The neutral S vacancy (VS) in AgCu₂PS₄ in Pmn2₁, no. 31 (2a position, fractional coordinates 0, 0.13, 0.59, sulfur-rich environment) was studied in DFT (r2SCAN), where its unrelaxed formation energy E_f equals 2.53 eV and its change in total magnetic moment equals 0.0 μB.
Ca₂Rh₄ZnGe₃ in P4̄m2, no. 115 was studied in DFT (r2SCAN), where its Ge 4p orbital occupancy per atom equals 3.0 and its band center ε_4p − EF of occupied Ge states equals -3.63 eV.